DFT results

rhombohedral AlGa4As5 (space group R3m) by r2SCAN → unit-cell volume (hexagonal axes, 30 atoms) 683.4 Å³
trigonal SrMgCuSb2 (space group P3m1) by PBEsol → unit-cell volume (5 atoms) 134.2 Å³